Computed values

hexagonal La2GaAl2Sb (P-6m2) was studied in PET-MAD-S 1.6 (machine-learned potential), where its energy of formation equals -0.70 eV per atom.
Ba2WO5 (Pca21) was studied in r2SCAN, where its energy of formation equals -2.86 eV per atom.
Within r2SCAN, monoclinic Zr2Pd2Al (C2/c) is found to have an energy of formation of -0.70 eV per atom.
cubic CaSiO3 perovskite (Pm-3m) was studied in SCAN, where its energy of formation equals -3.16 eV per atom. When CaSiO3 (phase not stated) is measured, the formation enthalpy is -1634 kJ/mol.
Within r2SCAN, triclinic Ag3(AsF6)F6 (P-1) is found to have an energy of formation of -1.66 eV per atom.
Within HSE06, trigonal NbMo3C2N2 (P-3m1) (remark: doubtful: it includes the strain energy of another functional's geometry) is found to have an energy of formation of -0.36 eV per atom.
monoclinic Ba3As (C2/m) was studied in r2SCAN+rVV10, where its energy of formation equals -0.80 eV per atom.
triclinic C10H9BrN2O (P-1) was studied in r2SCAN+D4 (remark: doubtful: it includes the strain energy of another functional's geometry), where its energy of formation equals -0.13 eV per atom.
Within r2SCAN, MgZnAl2As2Te2 (Pmc21) is found to have an energy of formation of -0.65 eV per atom.
Within r2SCAN, La5Mg4Cu4 (I4/m) is found to have an energy of formation of -0.10 eV per atom.
CdGaICl4 (C2/m) was studied in r2SCAN+rVV10, where its energy of formation equals -1.19 eV per atom.
A substitutionally disordered alloy of Sr2Ru0.733Rh0.267O4 (I4/mmm) was studied in r2SCAN, where its energy of formation equals -2.33 eV per atom.
Within PBEsol, tetragonal PrSCl (P4/nmm) is found to have an energy of formation of -2.11 eV per atom.
Within PET-OMat-S (machine-learned potential), tetragonal LiIn2PS2 (I-4m2) is found to have an energy of formation of -0.70 eV per atom.
cubic GeSi64 (P-43m) was studied in r2SCAN, where its energy of formation equals 0.07 eV per atom.
Within r2SCAN, half-Heusler ZrNiSn (F-43m) is found to have an energy of formation of -0.75 eV per atom.
Within r2SCAN, tetragonal Ba2Zn4GaSn3 (P-4m2) is found to have an energy of formation of -0.45 eV per atom.
Within MACE-MPA-0 (machine-learned potential), monoclinic ScO2 (C2/m) is found to have an energy of formation of -3.01 eV per atom.
orthorhombic NaCuHfSe3 (Pnma) was studied in r2SCAN, where its energy of formation equals -1.23 eV per atom.
Within r2SCAN, rhombohedral GaV(BO3)2 (R-3) is found to have an energy of formation of -2.49 eV per atom.
Ba4Au3Ge20 (Pm-3n) was studied in BLYP, where its energy of formation equals -0.30 eV per atom.
Bi2Sn2Te5 (P-3m1) was studied in r2SCAN+rVV10, where its energy of formation equals -0.25 eV per atom.
orthorhombic TlF3 (Pnma) was studied in PET-MAD-S 1.6 (machine-learned potential), where its energy of formation equals -2.03 eV per atom. Measurements on it find a formation enthalpy of -573.2 kJ/mol (298 K).
Within r2SCAN, Ca2LaInSe2S2 (P2/m) is found to have an energy of formation of -1.91 eV per atom.
Within r2SCAN, orthorhombic BaYAgS3 (Cmcm) is found to have an energy of formation of -1.91 eV per atom.
triclinic Ga15Sn8IrO32 (P1) was studied in r2SCAN, where its energy of formation equals -1.71 eV per atom.
Within r2SCAN, trigonal TaNbN2 (P3m1) is found to have an energy of formation of -1.33 eV per atom.
Within HSE06, trigonal CoRhAs2 (P-3m1) is found to have an energy of formation of -0.34 eV per atom.
cubic NiCuGaAl (F-43m) was studied in optB88-vdW, where its energy of formation equals -0.28 eV per atom.
Within r2SCAN, cubic HfMnCo4 (F-43m) is found to have an energy of formation of -0.26 eV per atom.
Ge3N4 (I-43d) was studied in r2SCAN, where its energy of formation equals -0.11 eV per atom. Experiment gives Ge3N4 (phase not stated) a formation enthalpy of -0.09664 eV/atom (298 K).
Within PET-MAD-S 1.6 (machine-learned potential), V2Nb2CN (P3m1) is found to have an energy of formation of -0.73 eV per atom.